[r2SCAN+rVV10] monoclinic CuPb2Br5 [C2/c]: E_hull = 123 meV per atom, energy of cohesion = 2.97 eV/atom, D_calc = 4.98 g cm⁻³, energy of formation including the spin-orbit interaction = -0.690 eV/atom
[HSE06] trigonal ZnPbMgSe3 [P3m1], with the lattice vectors of MgHgZnSe3: average nearest-neighbor distance = 2.517 Å, ⟨d⟩ from the Pb site to its 4 NNs = 2.838 Å
[r2SCAN] YPd2In2 [P21/m]: ρ × λ (worst axis) = 44.6 ×10⁻¹⁶ Ω m²
[r2SCAN] Ni2SeS [Cmm2] (remark: without LO-TO splitting): highest phonon wavenumber at q = 0 (without LO–TO splitting) = 339 cm⁻¹
[r2SCAN+rVV10 with HSE06 band edges] BiOI(001) with an Al(100) overlayer, lattice match 2 (remark: this method failed a lab check: a barrier's change between two metals on one substrate): barrier height ΦBn = -0.311 eV, barrier height ΦBp = 2.32 eV
[r2SCAN+rVV10] monoclinic ScMn2Tl3Te6 [C2/m]: net magnetic moment μ = 0.70 μB per atom
[HSE06] orthorhombic AlCo3 [Cmcm]: computed band-gap energy = 0.00 eV
[r2SCAN+rVV10 with HSE06 band edges] 1L HfSe2 on a TiS2 electrode (remark: this method failed a lab check: a barrier's change between two contacts, against spectra): barrier height ΦBn = 1.04 eV, barrier height ΦBp = 0.0951 eV
[HSEsol] trigonal Cu2Ag2Sr3P4 [P-3m1]: computed band-gap energy = 0.00 eV
[perturbation theory (r2SCAN)] rhombohedral Bi3LuSr3 [R3c]: electronic dielectric constant supplied to AMSET = 12.7
[r2SCAN+rVV10] BaAsSe3 [Pna21]: barycentre of the filled part of the Se 4p band referenced to the Fermi energy = -1.98 eV
[r2SCAN+rVV10 with HSE06 band edges] Li3Sb(111) covered by Y2SiO5(11-1): Ev(Y2SiO5) - Ev(Li3Sb) = -4.92 eV, Ec(Y2SiO5) - Ec(Li3Sb) = 0.61 eV
[r2SCAN+U] monoclinic Li2MnSiO7C [P21/m]: formation energy per atom = -2.21 eV/atom
[r2SCAN+rVV10] orthorhombic NpCuCsS3 [Cmcm]: elastic shear modulus = 25.6 GPa, Young's modulus (Y) = 63.0 GPa, Poisson's ratio (μ) = 0.23, D_calc = 5.67 g cm⁻³, hydrostatic bulk modulus = 36.6 GPa, universal elastic anisotropy (AU) = 1.0
[MS0] tetragonal BiGaPt2Zr2(110) slab [I-42d], 6.7 Å thick: workfunction = 4.01 eV
[rigid-ion Morse (force field)] hexagonal LiScO2 [P63/mmc]: lowest optical-branch frequency at the BZ center (negative for an imaginary mode) = -98.76 cm⁻¹
[r2SCAN+rVV10] triclinic C30H24N4 [P-1]: energy offset between the first and second valence bands = 0.73 eV
[r2SCAN+rVV10] rhombohedral ordered Rb0.5Na0.5AlBr4 [R-3]: basal-plane hole effective mass = 11 m0, mh* along c = 6.5 m0
[r2SCAN] MgHgTe2 [Amm2]: formation energy per atom = -0.55 eV/atom
[r2SCAN] Sr2Au15In2 [R-3m]: computed band-gap energy = 0.00 eV
[SG4] monoclinic AuAgLa2O4 [P2], (2+2) SL: reciprocal of the direction-averaged inverse hole effective mass = 0.711 m0
[PBEsol+DMFT] cubic RhIrHfSc [F-43m]: largest long-lived d-shell local moment in the paramagnetic state = 0.086 μB, max. d-shell μ_inst = 1.202 μB, quasiparticle mass enhancement = 1.056
[PBEsol] trigonal Ga2In2N3As [P3m1]: lowest optical-branch frequency at the BZ center (negative for an imaginary mode) = 46.76 cm⁻¹
[HSE06+BSE] tetragonal CdPbF4 [P4/mmm], under 5 GPa: ground-state direct-exciton binding energy = 0.575 eV, lowest dipole-allowed exciton energy = 4.642 eV, n_BSE(589 nm) = 1.890
[r2SCAN] triclinic MoMnTa8 [P-1]: a-axis lattice constant = 5.418 Å, lattice parameter b = 5.423 Å, unit cell dimension c = 6.347 Å, D_calc = 15.57 g cm⁻³, average nearest-neighbor distance = 2.716 Å, distance from manganese to the closest atom in its first coordination shell = 2.712 Å
[a learned potential, on slabs that it relaxed and DFT didn't] cubic V3LiO4 [Pm-3m], face: (3 1 0): weighted surface energy ⟨γ⟩ from the Wulff construction (slabs optimised with an ML potential, not with DFT) = 1.10 J/m2, percentage area of the dominant form in the equilibrium habit, from slabs optimised with a machine-learned interatomic potential and not DFT = 100 %, flatness of the Wulff construction from slabs optimized with a machine-learned interatomic potential and not with DFT = 1, equilibrium crystal shape (ECS) elongation from MLFF-relaxed slabs without DFT relaxation = 1, Wulff shape sphericity (MLIP-relaxed slabs, no DFT relaxation) = 0.81, area fraction of {310} facets in the Wulff shape (MLIP-relaxed slabs, no DFT relaxation) = 0.00 %
[r2SCAN+rVV10 with HSE06 band edges] rhombohedral Bi2Se2S [R3m], vacant Bi site, Wyckoff 3a (0, 0, 0.2), at the chemical potential limit that most favors the defect: midgap formation energy = 1.06 eV
[r2SCAN + spin-orbit coupling] orthorhombic BeCs2F4 [Pnma], electron carriers: thermoelectric power (TEP) at 600 K with doping of 1e+18 per cubic centimetre = -483 μV K⁻¹, thermoelectric power (TEP) at 600 K with doping of 1e+19 per cubic centimetre = -288 μV K⁻¹, thermoelectric power (TEP) at 600 K with doping of 1e+20 per cubic centimetre = -117 μV K⁻¹
[LDA] triclinic InScNa2I4Br2 [P-1]: computed band-gap energy = 1.46 eV
[r2SCAN with HSE06 band edges] Al2Ge2O7 [C2/c], Al on Ge's site: charge-state transition level (+/0) referenced to the VBM = 0.54 eV, charge-state transition level (+/0) under the CBM = 5.09 eV, charge-state transition level (0/-) referenced to the VBM = 1.62 eV, charge-state transition level (0/-) under the CBM = 4.00 eV
[r2SCAN] orthorhombic TbSeO3Cl [Pnma], T = 300 K: frequency ω at which the normalized cumulative κL reaches 50% = 44 cm⁻¹, frequency ω at which the normalized cumulative κL reaches 90% = 148 cm⁻¹
[r2SCAN+rVV10] tetragonal AlY5Te4(100) slab [I4/m], YTe termination above YAl: workfunction = 3.35 eV